DFT results

r2SCAN gives Pd6CuGa2 intermetallic [P42/mnm] a CIE 1976 lightness of 82, a CIELAB a* of 0.00, a CIE b* of 4 and a C* value in CIELAB color space of 4.
r2SCAN gives bismuth gold oxide (Bi4Au3O12) [Im-3] a CIE 1976 lightness of 61, a CIELAB a* of -16, a CIE b* of 12 and a C* value in CIELAB color space of 20.